Holes trapped by the film itself in glassy La40O60 (at.%) (mean over sites) was studied in hybrid DFT (HSE06) (remark: this method missed its lab check; a learned potential made the glass), where its vertical level above valence band (charge +1 to 0) equals 2.57 eV and its vertical level below conduction band (charge +1 to 0) equals 2.18 eV.

Within r2SCAN+rVV10, (C6H8N4)I2 (C2/m) is found to have an electron effective mass of 2.40 electron masses.

CsK2AcI6 (R3) was studied in r2SCAN+rVV10, where its energy above hull equals 70 meV/atom, its cohesive energy equals 3.24 eV/atom, its density equals 3.84 g/cm³ and its formation energy with spin-orbit coupling equals -1.702 eV/atom.

SrSnSi3O9 (P-6c2) was studied in DFT (r2SCAN), where its mean on site force constant (Sr) equals 71 N/m, its mean on site force constant (Sn) equals 465 N/m, its mean on site force constant (Si) equals 763 N/m and its mean on site force constant (O) equals 341 N/m.

Ba2Sc2Si2O (I4/mmm) was studied in hybrid DFT (HSE06), where its computed band gap equals 0.0 eV.

SrAuAs (P6_3/mmc) (on the lattice of SrAgAs) was studied in PET-OMAD-S (machine-learned potential), where its lowest optical phonon at the zone centre (negative if imaginary) equals 52.88 cm⁻¹.

Within r2SCAN+U, Ba2CrUO6 (Fm-3m) is found to have a formation energy of -3.2 eV per atom.

Within DFT (r2SCAN), SrCaPb2S4 (Imma) is found to have a formation energy of -1.5 eV per atom.